formula & symmetry & theory & remark & minimum pair distance r$_{min}$ around Fe sites [Å] \\
\hline
FeHf$_{3}$ & Pnma & r2SCAN & doubtful & 2.453 \\